Simulation summary

Task: estimate the r2SCAN+rVV10 with HSE06 band edges result for cubic antiperovskite Ca₃PN(110) on an orthorhombic Ca₃AsN(100) substrate.
Answer: valence band offset of the film with respect to the substrate -0.152 eV and conduction band offset of the film with respect to the substrate -0.165 eV

Task: estimate the r2SCAN+rVV10 with HSE06 band edges result for orthorhombic SrCaSn(100) on a tetragonal MgF₂(101) substrate.
Answer: valence band offset of the film with respect to the substrate 7.77 eV and conduction band offset of the film with respect to the substrate -1.24 eV

Task: estimate the r2SCAN+rVV10 with HSE06 band edges result for cubic Ge(110) on a tetragonal InGaP₂(100) [zincblende (110)] substrate (remark: not checked against measurements).
Answer: valence band offset of the film with respect to the substrate 0.95 eV and conduction band offset of the film with respect to the substrate -0.16 eV

Task: estimate the r2SCAN+rVV10 with HSE06 band edges result for cubic SrO(100) on a c-BN(100) substrate.
Answer: valence band offset of the film with respect to the substrate -3.17 eV and conduction band offset of the film with respect to the substrate -4.19 eV

Task: estimate the r2SCAN+rVV10 with HSE06 band edges result for orthorhombic RbO(011) on an ε-GaSe(0001) substrate.
Answer: valence band offset of the film with respect to the substrate 0.823 eV and conduction band offset of the film with respect to the substrate 2.54 eV

Q: What does r2SCAN+rVV10 with HSE06 band edges give for F-43m ZnSe(110) on Pnma LaGaO3(100)?
A: The valence band offset of the film with respect to the substrate is 2.71 eV and the conduction band offset of the film with respect to the substrate is -0.453 eV.

Task: estimate the r2SCAN+rVV10 with HSE06 band edges result for Fm-3m GeTe(100) on R-3m KHoS2(10-14) (remark: 4f levels left out).
Answer: valence band offset of the film with respect to the substrate 2.24 eV and conduction band offset of the film with respect to the substrate -0.66 eV

Q: What does r2SCAN+rVV10 with HSE06 band edges give for P63/mmc WS2(0001) on P63/mmc MoTe2(0001), fit 2?
A: The valence band offset of the film with respect to the substrate is -0.187 eV and the conduction band offset of the film with respect to the substrate is 0.109 eV.

Task: estimate the r2SCAN+rVV10 result for tetragonal AlInP₂(001) [zincblende (100)] on a tetragonal ZnSiAs₂(100) substrate, lattice match 4 (remark: not checked against measurements).
Answer: valence band offset of the film with respect to the substrate -0.51 eV and conduction band offset of the film with respect to the substrate -0.04 eV

Q: What does r2SCAN+rVV10 with HSE06 band edges give for cubic ScPtSb(100) on a cubic BaSnO₃(100) substrate?
A: The valence band offset of the film with respect to the substrate is 3.13 eV and the conduction band offset of the film with respect to the substrate is 1.32 eV.

Q: What does r2SCAN+rVV10 with HSE06 band edges give for I-42d AgInSe2(110) on F-43m CdS(110) (remark: not checked against measurements)?
A: The valence band offset of the film with respect to the substrate is 0.96 eV and the conduction band offset of the film with respect to the substrate is -0.27 eV.

Task: estimate the r2SCAN+rVV10 with HSE06 band edges result for cubic InAs(110) on a hexagonal Ba₄Ta₂O₉(0001) substrate, lattice match 2.
Answer: valence band offset of the film with respect to the substrate 1.84 eV and conduction band offset of the film with respect to the substrate -3.47 eV

Q: What does r2SCAN+rVV10 with HSE06 band edges give for zircon-type ZrSiO₄(110) on a cubic NaF(100) substrate?
A: The valence band offset of the film with respect to the substrate is 1.10 eV and the conduction band offset of the film with respect to the substrate is -1.24 eV.

Task: estimate the HSE06 result for tetragonal AlInP₂(112) [zincblende (110)] on a zinc-blende BeTe(110) substrate (remark: not checked against measurements).
Answer: valence band offset of the film with respect to the substrate -0.46 eV and conduction band offset of the film with respect to the substrate -0.66 eV

Task: estimate the r2SCAN+rVV10 with HSE06 band edges result for tetragonal InPS₄(100) on a grossite CaAl₄O₇(100) substrate.
Answer: valence band offset of the film with respect to the substrate 0.883 eV and conduction band offset of the film with respect to the substrate -1.53 eV

Q: What does r2SCAN+rVV10 with HSE06 band edges give for orthorhombic GeS(001) on a tetragonal InGaSb₂(100) [zincblende (110)] substrate?
A: The valence band offset of the film with respect to the substrate is -0.447 eV and the conduction band offset of the film with respect to the substrate is 1.13 eV.

Task: estimate the r2SCAN+rVV10 with HSE06 band edges result for trigonal BaSb₂O₆(10-12) on a cubic Si(100) substrate.
Answer: valence band offset of the film with respect to the substrate -3.76 eV and conduction band offset of the film with respect to the substrate -0.00939 eV

Q: What does r2SCAN+rVV10 with HSE06 band edges give for monoclinic BaBiO₃(111) on a cubic InAs(110) substrate, lattice match 2?
A: The valence band offset of the film with respect to the substrate is -0.477 eV and the conduction band offset of the film with respect to the substrate is -0.180 eV.

Q: What does r2SCAN+rVV10 with HSE06 band edges give for Fm-3m NaBr(100) on I4/mmm Ba2SnO4(001), fit 2?
A: The valence band offset of the film with respect to the substrate is -1.55 eV and the conduction band offset of the film with respect to the substrate is -0.638 eV.

Q: What does r2SCAN+rVV10 with HSE06 band edges give for trigonal BaSb₂O₆(11-20) on a tetragonal SnO₂(101) substrate?
A: The valence band offset of the film with respect to the substrate is -1.00 eV and the conduction band offset of the film with respect to the substrate is 1.01 eV.

Task: estimate the r2SCAN+rVV10 with HSE06 band edges result for Fm-3m MgO(100) on R-3m B6As(10-11).
Answer: valence band offset of the film with respect to the substrate 0.57 eV and conduction band offset of the film with respect to the substrate 3.88 eV

Task: estimate the r2SCAN+rVV10 with HSE06 band edges result for hexagonal BaAgSb(10-12) on a monoclinic Nb₂O₅(001) substrate.
Answer: valence band offset of the film with respect to the substrate 4.11 eV and conduction band offset of the film with respect to the substrate 0.36 eV

Task: estimate the r2SCAN+rVV10 with HSE06 band edges result for cubic ScAuSn(110) on a cubic ZrO₂(110) substrate.
Answer: valence band offset of the film with respect to the substrate 4.40 eV and conduction band offset of the film with respect to the substrate -0.44 eV

Task: estimate the r2SCAN+rVV10 with HSE06 band edges result for I-42d CdGeAs2(110) on F-43m CdS(110) (remark: not checked against measurements).
Answer: valence band offset of the film with respect to the substrate 1.37 eV and conduction band offset of the film with respect to the substrate -0.29 eV

Task: estimate the r2SCAN+rVV10 with HSE06 band edges result for cubic LiBr(110) on an orthorhombic Sc₂Se₃(001) substrate.
Answer: valence band offset of the film with respect to the substrate -1.92 eV and conduction band offset of the film with respect to the substrate 2.97 eV

Q: What does r2SCAN+rVV10 with HSE06 band edges give for tetragonal NiSi₃P₄(100) on a tetragonal Ca₄As₂O(001) substrate?
A: The valence band offset of the film with respect to the substrate is 0.241 eV and the conduction band offset of the film with respect to the substrate is -0.706 eV.

Task: estimate the r2SCAN+rVV10 result for cubic ZnSe(110) on a tetragonal AlInAs₂(112) [zincblende (110)] substrate, lattice match 2 (remark: not checked against measurements).
Answer: valence band offset of the film with respect to the substrate -0.68 eV and conduction band offset of the film with respect to the substrate -0.03 eV

Task: estimate the r2SCAN+rVV10 with HSE06 band edges result for trigonal CaMg₂Bi₂(0001) on a tetragonal BaTiO₃(100) substrate.
Answer: valence band offset of the film with respect to the substrate 3.86 eV and conduction band offset of the film with respect to the substrate 1.14 eV

Task: estimate the r2SCAN+rVV10 with HSE06 band edges result for chalcopyrite ZnSnSb₂(100) on a tetragonal InGaSb₂(001) [zincblende (100)] substrate, lattice match 3 (remark: not checked against measurements).
Answer: valence band offset of the film with respect to the substrate 0.02 eV and conduction band offset of the film with respect to the substrate 0.27 eV

Q: What does r2SCAN+rVV10 with HSE06 band edges give for cubic GaP(110) on a tetragonal AlInP₂(112) [zincblende (110)] substrate, lattice match 2 (remark: not checked against measurements)?
A: The valence band offset of the film with respect to the substrate is 0.17 eV and the conduction band offset of the film with respect to the substrate is 0.19 eV.

Task: estimate the r2SCAN+rVV10 with HSE06 band edges result for tetragonal Sr₄P₂O(110) on a hexagonal CdS(10-10) substrate.
Answer: valence band offset of the film with respect to the substrate 1.85 eV and conduction band offset of the film with respect to the substrate 1.56 eV

Task: estimate the r2SCAN+rVV10 with dielectric-dependent hybrid r2SCAN band edges result for chalcopyrite MgGeAs₂(110) on a tetragonal CdSiAs₂(110) substrate, lattice match 2 (remark: this method missed its lab check).
Answer: valence band offset of the film with respect to the substrate -0.09 eV and conduction band offset of the film with respect to the substrate 0.06 eV